DFT results

1. Ca2 Cd2 Hg1 Mg1 O6 in Cm, No. 8: SevenNet-l3i5 (machine-learned potential) cell volume 379.0 Å³, number of formula units Z 2, volume per atom 15.79 Å³
2. Ta3Hf4VSi8 in Pmm2: PBE unit cell volume (16 atoms) 266.8 Å³, volume per atom 16.67 Å³
3. Cs1 Hg1 S3 Y1 in Cmcm, No. 63: PBEsol cell volume V (Z = 4) 663.6 Å³
4. C9H4CoN2O4 in P21/c, No. 14: r²SCAN+rVV10 volume of the unit cell (80 atoms) 771.2 Å³
5. Fe3Ge in Fm-3m: r2SCAN unit cell volume (16 atoms) 190.3 Å³
6. Rb3 S3 Sc1 Se3 Y2 in Cm, No. 8: r2SCAN conventional cell volume 673.0 Å³, number of atoms in the cell 24, volume per atom 28.04 Å³
7. TmTaOs2 in P4/mmm: r2SCAN unit cell volume (4 atoms) 69.20 Å³, volume per atom 17.30 Å³
8. Ag2 Ge1 In2 Se6 in Cc, No. 9: rVV10 unit cell volume 1209 Å³, number of atoms in the cell 44
9. HfV2O in Cmmm: r2SCAN unit-cell volume 105.6 Å³, number of formula units Z 2
10. Bi4 S1 Se5 in Pm, No. 6: PET-OMat-S+D3(BJ) (machine-learned potential) unit-cell volume 279.4 Å³, number of formula units Z 1
11. As2 Hg1 in P63/mmc, No. 194: PBEsol volume of the unit cell 138.9 Å³, number of atoms in the cell 6, volume per atom 23.15 Å³
12. LaIr3B2 in P6/mmm: r2SCAN cell volume V 83.28 Å³, number of formula units Z 1, volume per atom 13.88 Å³